r2SCAN with spin–orbit coupling gives holes in Ga7AlSb8 (space group F-43m) (remark: The undoped crystal's own electrons and holes change the coefficient by 10 μV/K or more up to 10¹⁸ per cm³ at 600 K and up to 10¹⁹ at 900 K, and the second set's often at heavier doping and lower temperature too. Those values, of which some even have their sign reversed, hang on the gap, and on giving electrons and holes the same relaxation time. r2SCAN usually makes a gap too narrow. HSE06 gives these bands a gap of 0.76 eV) a highest power factor normalised by the relaxation time at 300 K of 4.7 ×10¹⁰ W/(m K² s), a highest power factor normalised by the relaxation time at 600 K of 18 ×10¹⁰ W/(m K² s) and a highest power factor normalised by the relaxation time at 900 K of 35 ×10¹⁰ W/(m K² s).